Simulation summary

NaNbAs2O7 (space group P1) by r²SCAN => density of states effective mass for electrons 5.8 m₀, effective density of states in the conduction band at 300 K 3.5e+20 cm⁻³, gap to the next-higher conduction band 0.93 eV, effective hole mass 4.1 m₀, m$_{dh}$* 8.2 m₀, effective density of states in the valence band at 300 K 5.8e+20 cm⁻³